DFT (PBEsol) predicts that trirutile CoTa2O6 has a volume of the conventional unit cell (18 atoms) of 203.4 Å³. r2SCAN meta-GGA predicts that monoclinic Na15AgPt8H16F64 [#5] has a unit cell volume (208 atoms) of 2390 Å³. r2SCAN+SOC gives orthorhombic Mg5Cd [#38] a unit cell volume (Z = 2) of 263.2 Å³. HSE03 gives tetragonal Ba3ScPt4 [#123] a volume of the conventional unit cell of 200.3 Å³ and a number of atoms in the cell of 8.